Calculated properties

[r²SCAN+rVV10] trigonal CsRbB₂Br₈ (P-3): density of states effective mass for electrons = 0.49 m₀, effective density of states for electrons at T = 300 K = 8.7e+18 cm^-3, splitting between the lowest and second-lowest conduction bands = 0.16 eV, mh* = 6.6 m₀, valence band DOS mass = 9.5 m₀, effective density of states at the valence band edge at 300 K = 7.3e+20 cm^-3
[r2SCAN meta-GGA] cubic Mn₄P₆ON₁₂ (I-43m): density of states effective mass for electrons = 1.0 m₀, effective density of states for electrons at T = 300 K = 2.6e+19 cm^-3, E(next same-spin CB) − E(lowest CB) = 0.09 eV, mh* = 2.2 m₀, valence band DOS mass = 4.1 m₀, effective density of states at the valence band edge at 300 K = 2.1e+20 cm^-3